Within r2SCAN+rVV10 with HSE06 band edges, a Se-on-Zn antisite defect in ordered Mg0.5Zn0.5Se (Pna21) (at the defect's most favorable μ limit) is found to have a formation energy with Fermi level in mid gap of 1.75 eV.